Simulation summary

[r2SCAN] tetragonal Au2Sc5Sb (I4/mcm): width of hyperbolic range = 0.00 eV, mean interband ε2 from 800 to 2500 nm = 35
[r2SCAN] Sr2PtAg (P4/mmm): width of hyperbolic range = 0.00 eV, mean interband ε2 from 800 to 2500 nm = 5.2
[r2SCAN] monoclinic Al2Pt4Pd3 (C2/m): width of hyperbolic range = 0.00 eV, mean interband ε2 from 800 to 2500 nm = 49
[r2SCAN] SrNi2Cu (R-3m): width of hyperbolic range = 0.11 eV, mean interband ε2 from 800 to 2500 nm = 17